Calculated properties

Calculations on trigonal InGaBP₃ in P3m1 (+1% biaxial strain in the (0001) plane) with MN15 yield a computed energy gap of 2.45 eV.